Nb2TaCN2 (space group P-6m2)
functional: r2SCAN meta-GGA
compression modulus: 318 GPa

zirconium titanium nitride Zr2TiN (space group P63/mmc)
functional: PET-MAD-S 1.6 (machine-learned potential)
compression modulus: 120 GPa